[HSE06] Ga2Ag2Te3S (C2): HSE06 hole complexity factor = 0.9, HSE06 hole effective mass along the lightest direction = 0.27 m_0, maximum effective mass of holes over all directions with the HSE06 hybrid functional = 0.66 m_0, minimum vertical separation between the two highest valence bands near the VBM (HSE06) = 0.11 eV, assured p-type complexity factor at the HSE06 level = 0.9, assured valence-band density of states effective mass at the HSE06 level = 0.41 m_0
[HSE06] InHgCuTe3 (Cm): HSE06 hole complexity factor = 0.9, HSE06 hole effective mass along the lightest direction = 0.23 m_0, maximum effective mass of holes over all directions with the HSE06 hybrid functional = 0.80 m_0, minimum vertical separation between the two highest valence bands near the VBM (HSE06) = 0.02 eV, assured p-type complexity factor at the HSE06 level = 0.9, assured valence-band density of states effective mass at the HSE06 level = 0.36 m_0